Calculated properties

AlInO6Zn3 in No. 160 / DFT-r2SCAN / unit cell volume (hexagonal axes, 33 atoms) 377.3 Å³
NaMnVF6 in P42nm / MACE-MPA-0 (machine-learned potential) / unit cell volume (18 atoms) 247.4 Å³ / volume per atom 13.75 Å³
monoclinic CoGe / PET-OMat-S (machine-learned potential) / unit cell volume (16 atoms) 214.3 Å³
B2MgO6Sn in No. 148 / r²SCAN+rVV10 / unit cell volume (hexagonal axes, 30 atoms) 285.0 Å³
Mg2NiY in No. 63 / DFT-r2SCAN / unit cell volume 346.9 Å³ / number of formula units Z 4
Ir2Si2Y in No. 139 / DFT-PBE / unit cell volume 165.3 Å³ / number of atoms in the cell 10
RuPdSb in F-43m / PET-OMat-S (machine-learned potential) / unit cell volume (12 atoms) 226.9 Å³ / volume per atom 18.91 Å³
F3MgNa in No. 221 / DFT-r2SCAN / unit cell volume (5 atoms) 58.86 Å³ / volume per atom 11.77 Å³
AsLaORu in No. 129 / DFT-PBE / unit cell volume (8 atoms) 147.4 Å³
CsCl-type RuZr / rev-vdW-DF2 / unit cell volume 34.75 Å³ / number of atoms in the cell 2
CdMgTe4Zn2 in No. 121 / HSEsol / unit cell volume 490.4 Å³ / number of atoms in the cell 16
Fe2Co3Ni3 in P-4m2 / DFT-PBEsol / unit cell volume 84.71 Å³ / number of atoms in the cell 8